First-principles data

When Cs2OsO2F4 in C2/m is calculated with DFT (PBEsol), the formation energy is -2.1 eV/atom.